DFT results

r²SCAN run on VTiNbN3 (I4mm) finished: ρ0λ along c = 84.69 10⁻¹⁶ Ω m²
r²SCAN run on Cu₃KO₄ (#123) finished: calculated density = 4.23 g/cm^3, formation energy with respect to competing phases = 36 meV per atom, E_coh = 3.91 eV/atom